{"formula": "monoclinic Gd3O4", "sg": "P2_1/c", "xc": "r2SCAN", "calculated bandgap energy [eV]": 0.76}
{"formula": "Au", "sg": "Im-3m", "xc": "HSE06", "mean density of states in a window of roughly ±0.2 eV centred on EF [states/eV per atom]": 0.232, "⟨vF⟩ [10⁵ m/s]": 17.08}
{"formula": "cubic Ni5CuTe8", "sg": "F-43m", "xc": "r2SCAN", "ratio of absorption cross-section to particle volume for a small sphere suspended in water at wavelengths of 400 to 700 nm [μm²/μm³]": 25, "ratio of absorption cross-section to particle volume for a small sphere suspended in water at wavelengths of 700 to 1350 nm [μm²/μm³]": 6.2}
{"formula": "monoclinic NbCa2Li3O6", "sg": "C2/m", "xc": "r2SCAN", "average Bader volume per Li atom [Å^3]": 3.4, "average Bader volume per Ca atom [Å^3]": 11.3, "average Bader volume per Nb atom [Å^3]": 8.8, "average Bader volume per O atom [Å^3]": 15.9}
{"formula": "SrGd2O4(100)/zinc pyrovanadate (021) interface", "xc": "r²SCAN+rVV10", "ideal work of separation [J/m^2]": 0.665, "closest atomic contact across the interface [Å]": 1.84, "interfacial dipole [eV]": -1.47}
{"formula": "LaMnRuP2", "sg": "I-4m2", "xc": "r2SCAN", "mean density of states in a window of roughly ±0.4 eV centred on EF [states/eV per atom]": 0.650}
{"formula": "trigonal Sc3CSbN", "sg": "P-3m1", "xc": "r2SCAN", "Sc–C nearest-neighbor distance [Å]": 2.19, "Sc–N nearest-neighbor distance [Å]": 2.22, "Sc–Sb nearest-neighbor distance [Å]": 3.03}
{"formula": "monoclinic ZrMnLi2Se4", "sg": "P2/m", "case": "spins alternating (100) planes", "xc": "PBEsol", "mean density of states in a window of roughly ±0.4 eV centred on EF [states/eV per atom]": 0.248, "highest spin magnetic moment among all atomic sites [Bohr magnetons]": 4.002, "energy relative to the FM-initialized state [meV per Mn atom]": -22.36}